DFT results

crystal & symmetry & case & theory & frequency below which heat is carried (50%) [cm-1] & frequency below which heat is carried (90%) [cm-1] \\
\hline
rhombohedral Tb7MnI12 & R-3, No. 148 & temperature: 300 K & r2SCAN+rVV10 & 20 & 64 \\
TiFeRuGe & F-43m & at 300 K & DFT-r2SCAN & 125 & 240 \\
pyrochlore yttrium ruthenate & - & temperature: 600 K & DFT-r2SCAN & 59 & 189 \\
MgIn2(BO3)2 & P-1 & at 600 K & DFT-r2SCAN & 62 & 232 \\
triclinic ZnInAlTe2Se2 & P1, No. 1 & temperature: 600 K & r2SCAN+rVV10 & 32 & 66 \\
orthorhombic neodymium cobalt oxide & - & temperature: 600 K & r2SCAN+U & 63 & 299 \\
rhombohedral Ti2Ru3As2 & R3m, No. 160 & temperature: 300 K & DFT-r2SCAN & 93 & 183 \\
monoclinic AgAuS2 & C2/m, No. 12 & temperature: 600 K & r2SCAN+rVV10 & 66 & 237 \\
orthorhombic BaSrTa2O7 & Immm, No. 71 & temperature: 300 K & DFT-r2SCAN & 76 & 303 \\
monoclinic rubidium thiobarbiturate & C2/m, No. 12 & temperature: 300 K & DFT-r2SCAN & 56 & 485 \\
orthorhombic SbO(AsO4) & P212121, No. 19 & temperature: 300 K & DFT-r2SCAN & 54 & 128 \\
perovskite holmium orthochromite & - & temperature: 600 K & r2SCAN+U & 65 & 267 \\
trigonal V5S6 & P-31c, No. 163 & temperature: 300 K & DFT-r2SCAN & 75 & 152 \\
gamma-calcium orthosilicate & - & temperature: 600 K & DFT-r2SCAN & 84 & 217 \\
hexagonal Tb3WO6(BO3) & P63, No. 173 & temperature: 600 K & DFT-r2SCAN & 48 & 216 \\
beta-chromic arsenate & - & temperature: 600 K & r2SCAN+U & 79 & 193 \\
orthorhombic Bi2MoO6 & Pca21, No. 29 & temperature: 300 K & DFT-r2SCAN & 48 & 459 \\
rhombohedral NaInS2 & R-3m, No. 166 & temperature: 300 K & DFT-r2SCAN & 66 & 182 \\
SrPd(SeO3)2 & C2/c & at 600 K & DFT-r2SCAN & 46 & 244 \\
trigonal PdPtTeO6 & P-31c, No. 163 & temperature: 600 K & DFT-r2SCAN & 68 & 155 \\
cubic MnAlCr4S8 & F-43m, No. 216 & temperature: 600 K & DFT-r2SCAN & 55 & 164 \\
CaGe2O5 & Pbam & at 300 K & DFT-r2SCAN & 79 & 196 \\
orthorhombic Ba2YGaTe5 & Cmc21, No. 36 & temperature: 300 K & r2SCAN+rVV10 & 31 & 77 \\
tetragonal Mo3B2 & P4/mbm, No. 127 & temperature: 600 K & DFT-r2SCAN & 136 & 202 \\
SrZnNiF6 & P-31c & at 300 K & r2SCAN+U & 52 & 127 \\
hexagonal Mn5Ge3 & P63/mcm, No. 193 & temperature: 300 K & DFT-r2SCAN & 86 & 226 \\
tetragonal MgZrN2 & I41/amd, No. 141 & temperature: 600 K & DFT-r2SCAN & 79 & 364 \\
orthorhombic YRhO3 & Pnma, No. 62 & temperature: 600 K & DFT-r2SCAN & 80 & 410 \\
monoclinic manganous carbonate & P2/c, No. 13 & temperature: 600 K & r2SCAN+U & 72 & 255 \\
tetragonal HfZrC2 & P4/mmm, No. 123 & temperature: 600 K & DFT-r2SCAN & 129 & 295 \\
monoclinic Cs2Sn3Sb2S10 & P21/c, No. 14 & temperature: 300 K & r2SCAN+rVV10 & 22 & 80 \\
orthorhombic yttrium orthoscandate & Pnma, No. 62 & temperature: 600 K & DFT-r2SCAN & 72 & 364 \\